Computed values

formula, case, method, remark, result
melt-quenched amorphous Al25Hf12.5O62.5 (at.%), substitutional Co impurity at the Hf site, HSE06, this method missed its lab check; a learned potential made the glass; only 2 of 6 sites gave a value, "1σ site-to-site variation in the vertical trap level above EV, charge state change +1 to 0 0.69 eV"
amorphous AlN, Fe on Al's site, HSE06, this method missed its lab check in oxides; a learned potential made the glass; only 3 of 6 sites gave a value, "1σ site-to-site variation in the vertical trap level above EV, charge state change 0 to +1 0.19 eV"
melt-quenched amorphous Al40O60 (at.%), B at an interstitial site, HSE06, this method missed its lab check; a learned potential made the glass, "1σ site-to-site variation in the vertical trap level above EV, charge state change +2 to +3 0.89 eV; 1σ site-to-site variation in the vertical trap level above EV, charge state change +1 to +2 0.55 eV"
melt-quenched amorphous La20Al20O60 (at.%), substitutional Si impurity at the O site, HSE06, this method missed its lab check; a learned potential made the glass, "1σ site-to-site variation in the vertical trap level above EV, charge state change +1 to +2 0.65 eV; 1σ site-to-site variation in the vertical trap level above EV, charge state change 0 to +1 0.24 eV; 1σ site-to-site variation in the vertical trap level above EV, charge state change -1 to 0 1.02 eV; 1σ site-to-site variation in the vertical trap level above EV, charge state change -1 to -2 0.78 eV; 1σ site-to-site variation in the vertical trap level above EV, charge state change -2 to -1 0.63 eV"
melt-quenched amorphous Na22.22Si22.22O55.56 (at.%), substitutional Fe impurity at the Si site, HSE06, this method missed its lab check; a learned potential made the glass; HSE06 spreads holes too much in silica; often inside a band, "1σ site-to-site variation in the vertical trap level above EV, charge state change -1 to -2 0.42 eV"
melt-quenched amorphous In40O60 (at.%), substitutional Ag impurity at the In site, HSE06, this method missed its lab check; a learned potential made the glass, "1σ site-to-site variation in the vertical trap level above EV, charge state change -1 to 0 0.24 eV; 1σ site-to-site variation in the vertical trap level above EV, charge state change -2 to -1 0.27 eV"